First-principles data

Compound; Symmetry; Case; Functional; Remark; Result
cubic ordered Hg0.25Cd0.75Te; P-43m; point defect Te_{Cd}, in the growth that favours it most; r2SCAN+rVV10 with HSE06 band edges; further charges may be stable; "formation energy E_f of the defect with charge +3 for a Fermi level at the top of the valence band 1.55 eV; formation energy E_f of the defect with charge +2 for a Fermi level at the top of the valence band 0.93 eV; formation energy E_f of the defect with charge +1 for a Fermi level at the top of the valence band 1.11 eV; formation energy E_f of the defect with charge 0 for a Fermi level at the top of the valence band 1.49 eV; formation energy E_f of the defect with charge -1 for a Fermi level at the top of the valence band 2.61 eV; formation energy E_f of the defect with charge -2 for a Fermi level at the top of the valence band 3.69 eV"
InBr3; R-3; F on Br's site, in the growth that favours it most; r2SCAN+rVV10 with HSE06 band edges; further charges may be stable; formation energy E_f of the defect with charge 0 for a Fermi level at the top of the valence band 0.27 eV
defect chalcopyrite ZnGa2Se4; I-4; point defect Mn_{Zn}, in the growth that favours it most; r2SCAN with HSE06 band edges; further charges may be stable; formation energy E_f of the defect with charge -1 for a Fermi level at the top of the valence band 2.80 eV
ZnBeTe2; Pmn21; Mn on Zn's site, in the growth that favours it most; r2SCAN+rVV10 with HSE06 band edges; -; "formation energy E_f of the defect with charge -1 for a Fermi level at the top of the valence band 2.47 eV; formation energy E_f of the defect with charge -2 for a Fermi level at the top of the valence band 5.70 eV"
tetragonal scheelite BiVO4; -; point defect Bi_{i}, in the growth that favours it most; r2SCAN with HSE06 band edges; -; "formation energy E_f of the defect with charge +3 for a Fermi level at the top of the valence band -2.87 eV; formation energy E_f of the defect with charge +2 for a Fermi level at the top of the valence band -0.31 eV"
monoclinic Cu2Ga2Te3S; C2; point defect N_{S}, in the growth that favours it most; r2SCAN+rVV10 with HSE06 band edges; -; "formation energy E_f of the defect with charge 0 for a Fermi level at the top of the valence band 2.14 eV; formation energy E_f of the defect with charge -1 for a Fermi level at the top of the valence band 2.17 eV"
spinel ZnRh2O4; -; vanadium at the Rh position, in the growth that favours it most; r2SCAN with HSE06 band edges; -; "formation energy E_f of the defect with charge 0 for a Fermi level at the top of the valence band 0.70 eV; formation energy E_f of the defect with charge -1 for a Fermi level at the top of the valence band 3.42 eV"
hexagonal Cs3B6H12Se4Br; P63mc; point defect N_{Se}, site 6c at 0.23 0.77 0.6, in equilibrium with the phases into which the crystal would decompose; r2SCAN with HSE06 band edges; -; "formation energy E_f of the defect with charge 0 for a Fermi level at the top of the valence band 2.25 eV; formation energy E_f of the defect with charge -1 for a Fermi level at the top of the valence band 4.58 eV"